Computed values

r2SCAN with HSE06 band edges predicts that interstitial Cu in coesite (SiO2) (C2/c) (remark: further charges may be stable) has a number of unpaired electrons (q = +2) of 1, a number of unpaired electrons (q = +1) of 0.00 and a number of unpaired electrons (q = -1) of 0.00.

r2SCAN with HSE06 band edges predicts that a magnesium-site vacancy in Mg₂OSe (#59) (position 2a, x/a = 0.25, y/b = 0.25, z/c = 0.17) (remark: further charges may be stable) has a number of unpaired electrons (q = -1) of 1 and a number of unpaired electrons (q = -2) of 0.00.

r2SCAN with HSE06 band edges predicts that interstitial scandium in scandium oxysulphide (#194) (remark: further charges may be stable) has a number of unpaired electrons (q = +3) of 0.00, a number of unpaired electrons (q = +1) of 2, a number of unpaired electrons (q = 0) of 1 and a number of unpaired electrons (q = -1) of 0.00.

r2SCAN with HSE06 band edges predicts that interstitial molybdenum in molybdic anhydride (#176) (remark: further charges may be stable) has a number of unpaired electrons (q = +6) of 0.00, a number of unpaired electrons (q = +5) of 1, a number of unpaired electrons (q = +3) of 3 and a number of unpaired electrons (q = -1) of 1.

r2SCAN+rVV10 with HSE06 band edges predicts that a sulfur-on-bromine substitution in indium tribromide (#148) has a number of unpaired electrons (q = +3) of 0.00, a number of unpaired electrons (q = +1) of 0.00, a number of unpaired electrons (q = 0) of 1 and a number of unpaired electrons (q = -1) of 0.00.

r2SCAN+rVV10 with HSE06 band edges predicts that a chromium-on-copper substitution in La₃CuSiSe₇ (#173) has a number of unpaired electrons (q = +2) of 3, a number of unpaired electrons (q = +1) of 4 and a number of unpaired electrons (q = 0) of 5.

r2SCAN with HSE06 band edges gives a cobalt-on-zirconium substitution in CuInZrSe₃ (#63) (remark: further charges may be stable) a number of unpaired electrons (q = -2) of 3 and a number of unpaired electrons (q = -3) of 2.

r2SCAN with HSE06 band edges gives a nitrogen-on-sulfur substitution in KSnPS₄ (#14) (4e (0.13, 0.08, 0.93)) a number of unpaired electrons (q = +1) of 0.00, a number of unpaired electrons (q = 0) of 1 and a number of unpaired electrons (q = -1) of 0.00.

r2SCAN with HSE06 band edges gives a magnesium interstitial defect in alpha-aluminum(III) oxide (#167) (remark: further charges may be stable) a number of unpaired electrons (q = +2) of 0.00 and a number of unpaired electrons (q = +1) of 1.

r2SCAN with HSE06 band edges predicts that a cobalt-on-aluminum substitution in Al₂(CN₂)₃ (#167) has a number of unpaired electrons (q = +1) of 1, a number of unpaired electrons (q = 0) of 0.00 and a number of unpaired electrons (q = -1) of 3.

r2SCAN+rVV10 with HSE06 band edges predicts that a chromium-on-cadmium substitution in wurtzite cadmium(II) selenide (#186) has a number of unpaired electrons (q = +2) of 2, a number of unpaired electrons (q = +1) of 3 and a number of unpaired electrons (q = 0) of 4.

r2SCAN with HSE06 band edges predicts that an oxygen-site vacancy in stannic sulfite (#14) (4e (0.27, 0.16, 0.21)) has a number of unpaired electrons (q = +2) of 0.00, a number of unpaired electrons (q = +1) of 1, a number of unpaired electrons (q = 0) of 0.00, a number of unpaired electrons (q = -1) of 1 and a number of unpaired electrons (q = -2) of 0.00.

r2SCAN with HSE06 band edges gives interstitial Pd in CaPdP2O7 (Imma) (remark: further charges may be stable) a number of unpaired electrons (q = +1) of 1 and a number of unpaired electrons (q = 0) of 2.

r2SCAN with HSE06 band edges predicts that antisite copper on the scandium sublattice in BaCuScS₃ (#63) has a number of unpaired electrons (q = 0) of 2, a number of unpaired electrons (q = -1) of 1 and a number of unpaired electrons (q = -2) of 0.00.

r2SCAN with HSE06 band edges gives a lithium interstitial defect in polar orthorhombic zirconium(IV) oxide (remark: further charges may be stable) a number of unpaired electrons (q = +1) of 0.00 and a number of unpaired electrons (q = 0) of 1.

r2SCAN with HSE06 band edges predicts that a hydrogen interstitial defect in SrCuSeF (#129) has a number of unpaired electrons (q = +1) of 0.00, a number of unpaired electrons (q = 0) of 1 and a number of unpaired electrons (q = -1) of 0.00.

r2SCAN+rVV10 with HSE06 band edges predicts that a bromine-on-selenium substitution in Ba₂TeSe₂ (#139) has a number of unpaired electrons (q = +1) of 0.00, a number of unpaired electrons (q = 0) of 1 and a number of unpaired electrons (q = -1) of 0.00.

r2SCAN with HSE06 band edges gives interstitial calcium in calcium monoaluminate-II (remark: further charges may be stable) a number of unpaired electrons (q = +2) of 0.00 and a number of unpaired electrons (q = +1) of 1.

r2SCAN+rVV10 with HSE06 band edges gives an indium-site vacancy in AgZn₂InTe₄ (#121) (remark: further charges may be stable) a number of unpaired electrons (q = +1) of 0.00, a number of unpaired electrons (q = 0) of 1, a number of unpaired electrons (q = -1) of 2, a number of unpaired electrons (q = -2) of 1 and a number of unpaired electrons (q = -3) of 0.00.

r2SCAN+rVV10 with HSE06 band edges predicts that a carbon-site vacancy in C₄H₇ClN₂Na₂O₄S (#74) (8h position, fractional coordinates 0, 0.18, 0.28) has a number of unpaired electrons (q = +1) of 1, a number of unpaired electrons (q = 0) of 0.00, a number of unpaired electrons (q = -1) of 1 and a number of unpaired electrons (q = -2) of 0.00.

r2SCAN with HSE06 band edges gives an oxygen-site vacancy in CrVO4-type indium orthophosphate (#63) (8f site, fractional coordinates 0, 0.25, 0.06) (remark: further charges may be stable) a number of unpaired electrons (q = +2) of 0.00, a number of unpaired electrons (q = +1) of 1 and a number of unpaired electrons (q = 0) of 0.00.

r2SCAN+rVV10 with HSE06 band edges gives a hydrogen-site vacancy in C₁₅H₁₀Cl₂O (#2) (2i position, fractional coordinates 0.39, 0.85, 0.26) (remark: further charges may be stable) a number of unpaired electrons (q = +1) of 0.00 and a number of unpaired electrons (q = 0) of 1.

r2SCAN with HSE06 band edges gives a lanthanum-on-barium substitution in BaW₂TeO₉ (#4) (remark: further charges may be stable) a number of unpaired electrons (q = +1) of 0.00 and a number of unpaired electrons (q = 0) of 1.

r2SCAN with HSE06 band edges predicts that antisite indium on the calcium sublattice in CaIn₂F₈ (#12) has a number of unpaired electrons (q = +1) of 0.00, a number of unpaired electrons (q = 0) of 1 and a number of unpaired electrons (q = -1) of 0.00.